Computed values

formula & symmetry & functional & result \\
\hline
1T-TiS2 & P-3m1 & r2SCAN+rVV10 & electron effective mass for density of states calculations 1.9 m0; N_c at 300 K 6.7e+19 per cm³; splitting between the lowest and second-lowest conduction bands 1.45 eV; hole effective mass m_p* 0.26 m0; m_h* (DOS) 0.76 m0; 300 K effective density of valence-band states N_V 1.7e+19 per cm³ \\
C24H22CuN4O4 & P-1 & r2SCAN+rVV10 & electron effective mass for density of states calculations 15 m0; N_c at 300 K 1.5e+21 per cm³; ΔE to next CB (same spin) 1.22 eV; energy offset to the CBM of the other spin channel 1.19 eV; hole effective mass m_p* 4.0 m0; m_h* (DOS) 2.9 m0 \\
cubic Y3In5O12 & Ia-3d & r2SCAN & electron effective mass for density of states calculations 0.31 m0; N_c at 300 K 4.4e+18 per cm³; splitting between the lowest and second-lowest conduction bands 1.92 eV; hole effective mass m_p* 4.8 m0; m_h* (DOS) 10 m0; 300 K effective density of valence-band states N_V 8.4e+20 per cm³ \\
trigonal K3MgPu2O9 & P-3m1 & r2SCAN & electron effective mass for density of states calculations 3.5 m0; N_c at 300 K 1.6e+20 per cm³; ΔE to next CB (same spin) 0.16 eV; energy offset to the CBM of the other spin channel 0.19 eV; hole effective mass m_p* 5.8 m0; m_h* (DOS) 3.1 m0 \\
monoclinic Tl2Sn2S5 & C2/c & r2SCAN+rVV10 & electron effective mass for density of states calculations 1.7 m0; N_c at 300 K 5.6e+19 per cm³; splitting between the lowest and second-lowest conduction bands 0.17 eV; hole effective mass m_p* 1.0 m0; m_h* (DOS) 2.9 m0; 300 K effective density of valence-band states N_V 1.2e+20 per cm³ \\
trigonal CaZn2(BO3)2 & P-3 & r2SCAN+rVV10 & electron effective mass for density of states calculations 0.61 m0; N_c at 300 K 1.2e+19 per cm³; splitting between the lowest and second-lowest conduction bands 1.50 eV; hole effective mass m_p* 3.7 m0; m_h* (DOS) 14 m0; 300 K effective density of valence-band states N_V 1.3e+21 per cm³ \\
LiCo(SeO4)2 & C2/m & r2SCAN+U & electron effective mass for density of states calculations 9.5 m0; N_c at 300 K 7.4e+20 per cm³; ΔE to next CB (same spin) 0.31 eV; hole effective mass m_p* 3.7 m0; m_h* (DOS) 8.1 m0; 300 K effective density of valence-band states N_V 5.8e+20 per cm³ \\
rhombohedral Sr6CdZr(BO3)6 & R-3 & r2SCAN & electron effective mass for density of states calculations 1.2 m0; N_c at 300 K 3.4e+19 per cm³; splitting between the lowest and second-lowest conduction bands 0.11 eV; hole effective mass m_p* 6.8 m0; m_h* (DOS) 9.5 m0; 300 K effective density of valence-band states N_V 7.3e+20 per cm³ \\
Eu(SH)I & P63mc & r2SCAN+rVV10 & electron effective mass for density of states calculations 0.93 m0; N_c at 300 K 2.3e+19 per cm³; ΔE to next CB (same spin) 0.66 eV; energy offset to the CBM of the other spin channel 0.32 eV; hole effective mass m_p* 37 m0; m_h* (DOS) 27 m0 \\
Fr2ScBr5 & P4/mmm & r2SCAN+rVV10 & electron effective mass for density of states calculations 6.9 m0; N_c at 300 K 4.5e+20 per cm³; splitting between the lowest and second-lowest conduction bands 0.00 eV; hole effective mass m_p* 1.7 m0; m_h* (DOS) 3.2 m0; 300 K effective density of valence-band states N_V 1.4e+20 per cm³ \\
monoclinic C14H10Br2CoN2S2 & P2/c & r2SCAN+rVV10 & electron effective mass for density of states calculations 18 m0; N_c at 300 K 1.8e+21 per cm³; ΔE to next CB (same spin) 0.00 eV; m_h* (DOS) 14 m0; 300 K effective density of valence-band states N_V 1.4e+21 per cm³; energy offset ΔE to the next same-spin valence band 0.00 eV \\
triclinic C7H3OClF2 & P-1 & r2SCAN+rVV10 & electron effective mass for density of states calculations 11 m0; N_c at 300 K 9.6e+20 per cm³; splitting between the lowest and second-lowest conduction bands 0.17 eV; hole effective mass m_p* 3.6 m0; m_h* (DOS) 5.2 m0; 300 K effective density of valence-band states N_V 3e+20 per cm³ \\
Rb2SmPuTe4 & P2/m & r2SCAN+rVV10 & electron effective mass for density of states calculations 14 m0; N_c at 300 K 1.3e+21 per cm³; ΔE to next CB (same spin) 0.00 eV; hole effective mass m_p* 0.96 m0; m_h* (DOS) 1.1 m0; 300 K effective density of valence-band states N_V 3e+19 per cm³ \\
trigonal FeGa2F9 & P-3m1 & r2SCAN+U & electron effective mass for density of states calculations 29 m0; N_c at 300 K 4e+21 per cm³; ΔE to next CB (same spin) 0.00 eV; hole effective mass m_p* 1.7 m0; m_h* (DOS) 3.4 m0; 300 K effective density of valence-band states N_V 1.6e+20 per cm³ \\
monoclinic CsTaOCl4 & C2 & r2SCAN+rVV10 & electron effective mass for density of states calculations 2.7 m0; N_c at 300 K 1.1e+20 per cm³; splitting between the lowest and second-lowest conduction bands 0.27 eV; hole effective mass m_p* 2.3 m0; m_h* (DOS) 4.4 m0; 300 K effective density of valence-band states N_V 2.3e+20 per cm³ \\
monoclinic RbPb2NpBr8 & P2/m & r2SCAN+rVV10 & electron effective mass for density of states calculations 5.7 m0; N_c at 300 K 3.4e+20 per cm³; ΔE to next CB (same spin) 0.02 eV; energy offset to the CBM of the other spin channel 0.11 eV; hole effective mass m_p* 13 m0; m_h* (DOS) 9.9 m0 \\
trigonal ordered Rb0.5K1.5RuO4 & P-3m1 & r2SCAN & electron effective mass for density of states calculations 6.0 m0; N_c at 300 K 3.6e+20 per cm³; ΔE to next CB (same spin) 0.00 eV; hole effective mass m_p* 17 m0; m_h* (DOS) 14 m0; 300 K effective density of valence-band states N_V 1.3e+21 per cm³ \\
CsKNa2I4 & P2/m & r2SCAN+rVV10 & electron effective mass for density of states calculations 0.33 m0; N_c at 300 K 4.7e+18 per cm³; splitting between the lowest and second-lowest conduction bands 0.64 eV; hole effective mass m_p* 2.5 m0; m_h* (DOS) 3.0 m0; 300 K effective density of valence-band states N_V 1.3e+20 per cm³ \\
monoclinic Fe3O2F4 & C2 & r2SCAN+U & electron effective mass for density of states calculations 25 m0; N_c at 300 K 3.2e+21 per cm³; ΔE to next CB (same spin) 0.28 eV; energy offset to the CBM of the other spin channel 0.17 eV; hole effective mass m_p* 15 m0; m_h* (DOS) 16 m0 \\
Li3Mg5SnAs3 & R3m & r2SCAN & electron effective mass for density of states calculations 0.67 m0; N_c at 300 K 1.4e+19 per cm³; splitting between the lowest and second-lowest conduction bands 0.79 eV; hole effective mass m_p* 0.47 m0; m_h* (DOS) 1.4 m0; 300 K effective density of valence-band states N_V 4e+19 per cm³ \\
monoclinic CsAgBiBr6 & C2 & r2SCAN+rVV10 & electron effective mass for density of states calculations 9.8 m0; N_c at 300 K 7.7e+20 per cm³; ΔE to next CB (same spin) 2.95 eV; hole effective mass m_p* 10 m0; m_h* (DOS) 7.2 m0; 300 K effective density of valence-band states N_V 4.9e+20 per cm³ \\
tetragonal Rb2Au(HF2)F4 & I4/mmm & r2SCAN & electron effective mass for density of states calculations 12 m0; N_c at 300 K 9.8e+20 per cm³; splitting between the lowest and second-lowest conduction bands 3.37 eV; hole effective mass m_p* 1.3 m0; m_h* (DOS) 13 m0; 300 K effective density of valence-band states N_V 1.1e+21 per cm³ \\
tetragonal TlAg2AsO4 & I-42m & r2SCAN & electron effective mass for density of states calculations 1.5 m0; N_c at 300 K 4.5e+19 per cm³; splitting between the lowest and second-lowest conduction bands 2.15 eV; hole effective mass m_p* 1.4 m0; m_h* (DOS) 1.4 m0; 300 K effective density of valence-band states N_V 4.2e+19 per cm³ \\
BiCuPdS3 & P212121 & r2SCAN & electron effective mass for density of states calculations 0.93 m0; N_c at 300 K 2.2e+19 per cm³; splitting between the lowest and second-lowest conduction bands 0.38 eV; hole effective mass m_p* 1.3 m0; m_h* (DOS) 3.3 m0; 300 K effective density of valence-band states N_V 1.5e+20 per cm³ \\
orthorhombic Sn4OF6 & P2_12_12_1 & r2SCAN & electron effective mass for density of states calculations 3.0 m0; N_c at 300 K 1.3e+20 per cm³; splitting between the lowest and second-lowest conduction bands 0.00 eV; hole effective mass m_p* 1.9 m0; m_h* (DOS) 3.3 m0; 300 K effective density of valence-band states N_V 1.5e+20 per cm³ \\
rhombohedral NdH2Br & R-3m & r2SCAN+rVV10 & electron effective mass for density of states calculations 2.8 m0; N_c at 300 K 1.2e+20 per cm³; splitting between the lowest and second-lowest conduction bands 0.27 eV; hole effective mass m_p* 0.29 m0; m_h* (DOS) 0.73 m0; 300 K effective density of valence-band states N_V 1.6e+19 per cm³ \\
triclinic C4H9NO2S & P-1 & r2SCAN+rVV10 & electron effective mass for density of states calculations 6.4 m0; N_c at 300 K 4e+20 per cm³; splitting between the lowest and second-lowest conduction bands 0.10 eV; hole effective mass m_p* 3.8 m0; m_h* (DOS) 5.4 m0; 300 K effective density of valence-band states N_V 3.1e+20 per cm³ \\
RbCaBrCl2 & P4mm & r2SCAN+rVV10 & electron effective mass for density of states calculations 0.41 m0; N_c at 300 K 6.7e+18 per cm³; splitting between the lowest and second-lowest conduction bands 0.47 eV; hole effective mass m_p* 2.1 m0; m_h* (DOS) 6.2 m0; 300 K effective density of valence-band states N_V 3.9e+20 per cm³ \\
monoclinic Na2V(CO3)(PO4) & P2_1 & r2SCAN+U & electron effective mass for density of states calculations 13 m0; N_c at 300 K 1.2e+21 per cm³; ΔE to next CB (same spin) 0.00 eV; energy offset to the CBM of the other spin channel 1.24 eV; hole effective mass m_p* 7.8 m0; m_h* (DOS) 4.9 m0 \\
orthorhombic LaMnInSe3 & Pnma & r2SCAN+rVV10 & electron effective mass for density of states calculations 2.7 m0; N_c at 300 K 1.1e+20 per cm³; ΔE to next CB (same spin) 0.00 eV; hole effective mass m_p* 1.3 m0; m_h* (DOS) 1.1 m0; 300 K effective density of valence-band states N_V 2.9e+19 per cm³ \\
triclinic C12H23BrO3 & P-1 & r2SCAN+rVV10 & electron effective mass for density of states calculations 4.8 m0; N_c at 300 K 2.7e+20 per cm³; splitting between the lowest and second-lowest conduction bands 0.57 eV; hole effective mass m_p* 22 m0; m_h* (DOS) 11 m0; 300 K effective density of valence-band states N_V 8.6e+20 per cm³ \\
triclinic RbSn2MoF8 & P-1 & r2SCAN+U & electron effective mass for density of states calculations 0.91 m0; N_c at 300 K 2.2e+19 per cm³; ΔE to next CB (same spin) 0.38 eV; hole effective mass m_p* 23 m0; m_h* (DOS) 13 m0; 300 K effective density of valence-band states N_V 1.2e+21 per cm³ \\